{"compound": "MgIn3Ga", "space_group": "#2", "method": "DFT (r2SCAN)", "cohesion energy [eV/atom]": 2.38, "total DOS at the Fermi energy [per eV per atom]": 0.36, "band value of the electronic specific heat coefficient [mJ/(mol K²)]": 4.25, "crystallographic density Dx [g/cm^3]": 6.23}
{"compound": "Co2ZnSn4", "space_group": "#166", "method": "DFT (r2SCAN)", "distance to the convex hull [meV/atom]": 63, "cohesion energy [eV/atom]": 3.38, "total DOS at the Fermi energy [per eV per atom]": 0.44, "band value of the electronic specific heat coefficient [mJ/(mol K²)]": 7.35, "crystallographic density Dx [g/cm^3]": 8.20, "formation energy E_f calculated with spin–orbit coupling (SOC) [eV/atom]": 0.048}
{"compound": "TaRh", "space_group": "#123", "method": "PET-OMAD-S (machine-learned potential)", "minimum optical phonon frequency ω_min at the Γ point (imaginary modes negative) [1/cm]": 140.4, "mean linear thermal expansivity at 300 K [ppm/K]": 9.561, "α⊥c(300 K) [ppm/K]": 9.262, "c-axis coefficient of thermal expansion (CTE) at 300 K [ppm/K]": 10.16, "mode-averaged Grüneisen parameter at T = 300 K": 2.591, "isobaric heat capacity at 300 K [J/(mol K)]": 48.94}
{"compound": "Ti6Al2O", "space_group": "#225", "method": "DFT (r2SCAN)", "minimum optical phonon frequency ω_min at the Γ point (imaginary modes negative) [1/cm]": 173.6, "mean linear thermal expansivity at 300 K [ppm/K]": 7.435, "mode-averaged Grüneisen parameter at T = 300 K": 1.335, "isobaric heat capacity at 300 K [J/(mol K)]": 195.75, "entropy at 298.15 K [J/(mol K)]": 200.07}
{"compound": "YNb3Fe8", "space_group": "#156", "method": "DFT (r2SCAN)", "distance to the convex hull [meV/atom]": 49, "cohesion energy [eV/atom]": 5.04, "total DOS at the Fermi energy [per eV per atom]": 0.77, "band value of the electronic specific heat coefficient [mJ/(mol K²)]": 21.8, "crystallographic density Dx [g/cm^3]": 7.80}
{"compound": "MoCr2B4", "space_group": "#71", "method": "DFT (r2SCAN)", "distance to the convex hull [meV/atom]": 22, "cohesion energy [eV/atom]": 5.75, "total DOS at the Fermi energy [per eV per atom]": 0.33, "band value of the electronic specific heat coefficient [mJ/(mol K²)]": 5.46, "crystallographic density Dx [g/cm^3]": 6.61}
{"compound": "CoFeSe4", "space_group": "#10", "method": "r²SCAN+rVV10", "distance to the convex hull [meV/atom]": 69, "cohesion energy [eV/atom]": 3.74, "total DOS at the Fermi energy [per eV per atom]": 0.46, "band value of the electronic specific heat coefficient [mJ/(mol K²)]": 6.54, "crystallographic density Dx [g/cm^3]": 6.42}
{"compound": "Co5Al4Ge", "space_group": "#123", "system": "+1% uniaxial strain along [001], other dimensions held", "method": "PBEsol+DMFT", "Sommerfeld parameter γ [mJ/(mol K²)]": 27.28}
{"compound": "PdGeS3", "space_group": "C2/m", "method": "r²SCAN+rVV10", "S_vib(50 K) [J/(mol K)]": 15.5, "S_vib(100 K) [J/(mol K)]": 45.0, "S_vib(200 K) [J/(mol K)]": 99.0, "S_vib(298 K) [J/(mol K)]": 140.0, "S_vib(600 K) [J/(mol K)]": 221.5, "S_vib(1000 K) [J/(mol K)]": 283.5}
{"compound": "CaLaPd", "space_group": "P21/c", "method": "DFT (r2SCAN)", "distance to the convex hull [meV/atom]": 63, "cohesion energy [eV/atom]": 3.88, "total DOS at the Fermi energy [per eV per atom]": 0.87, "band value of the electronic specific heat coefficient [mJ/(mol K²)]": 6.12, "crystallographic density Dx [g/cm^3]": 5.06}
{"compound": "ZrZn2Ge2", "space_group": "#63", "method": "DFT (r2SCAN)", "distance to the convex hull [meV/atom]": 28, "cohesion energy [eV/atom]": 3.63, "total DOS at the Fermi energy [per eV per atom]": 0.28, "band value of the electronic specific heat coefficient [mJ/(mol K²)]": 3.35, "crystallographic density Dx [g/cm^3]": 7.36}
{"compound": "CoPtRuO6", "space_group": "P-31c", "method": "r²SCAN+U", "constant-volume heat capacity (Cv, 50 K) [J/(mol K)]": 21.6, "constant-volume heat capacity (Cv, 100 K) [J/(mol K)]": 63.0, "constant-volume heat capacity (Cv, 200 K) [J/(mol K)]": 129.6, "constant-volume heat capacity (Cv, 298 K) [J/(mol K)]": 168.3, "constant-volume heat capacity (Cv, 600 K) [J/(mol K)]": 207.0, "constant-volume heat capacity (Cv, 1000 K) [J/(mol K)]": 217.8}